{"compound": "Rh7Mg4As6", "space_group": "Im-3m", "method": "r²SCAN", "convex hull distance ΔE_hull [meV/atom]": 0.0, "cohesive energy per atom [eV per atom]": 4.36, "total density of states (TDOS) at E_F [per eV per atom]": 0.33, "unrenormalised electronic heat capacity coefficient [mJ/(mol K²)]": 13.4, "ρ_calc [g cm⁻³]": 7.96}
{"compound": "Sn3Co2", "space_group": "C2/c", "method": "r²SCAN", "convex hull distance ΔE_hull [meV/atom]": 138, "cohesive energy per atom [eV per atom]": 3.71, "total density of states (TDOS) at E_F [per eV per atom]": 0.33, "unrenormalised electronic heat capacity coefficient [mJ/(mol K²)]": 3.90, "ρ_calc [g cm⁻³]": 8.29, "E_form (SOC) [eV per atom]": 0.139}